formula; space group; system; method; remark; result
rhombohedral double perovskite BiBa2SbO6; -; H_i, Δμ at the growth limit of lowest defect ΔH_f; r2SCAN with HSE06 band edges; -; formation energy at the VBM for charge state -1 4.46 eV
AlScTeO6; P-31c, No. 163; Si_Al, Δμ at the growth limit of lowest defect ΔH_f; r2SCAN with HSE06 band edges; further charges may be stable; formation energy at the VBM for charge state +1 -1.99 eV
Li5ReO6; C2/m; interstitial H, in the growth that favours it most; r2SCAN with HSE06 band edges; further charges may be stable; "formation energy at the VBM for charge state +1 -2.31 eV; formation energy at the VBM for charge state 0 0.27 eV"
Ti3Ca2O8; C2/m, No. 12; V_O, Wyckoff position 4i (0.4, 0, 0.55), at the chemical potential limit that most favours the defect; r2SCAN with HSE06 band edges; further charges may be stable; formation energy at the VBM for charge state +2 -5.84 eV
PdSe2O5; C2/c, No. 15; V_Pd, chemical potentials set by the host's decomposition products; r2SCAN+rVV10 with HSE06 band edges; -; "formation energy at the VBM for charge state +2 2.81 eV; formation energy at the VBM for charge state +1 3.24 eV; formation energy at the VBM for charge state 0 3.81 eV; formation energy at the VBM for charge state -2 5.01 eV"
Bi3LaSe6; P21/m, No. 11; N_Se, Wyckoff position 2e (0.97, 0.25, 0.11), at the chemical potential limit most favorable to the defect; r2SCAN+rVV10 with HSE06 band edges; further charges may be stable; "formation energy at the VBM for charge state +3 3.65 eV; formation energy at the VBM for charge state +2 2.96 eV; formation energy at the VBM for charge state +1 3.26 eV; formation energy at the VBM for charge state -1 3.73 eV"
MgZnSe2; P-4m2; Er on Zn's site, in the growth that favours it most; r2SCAN+rVV10 with HSE06 band edges; further charges may be stable; "formation energy at the VBM for charge state +1 -0.72 eV; formation energy at the VBM for charge state 0 2.18 eV; formation energy at the VBM for charge state -1 5.18 eV"
Cd2Sn2SbP3; C2; In on Cd's site, in the growth that favours it most; r2SCAN+rVV10 with HSE06 band edges; -; "formation energy at the VBM for charge state +1 -0.33 eV; formation energy at the VBM for charge state 0 0.47 eV"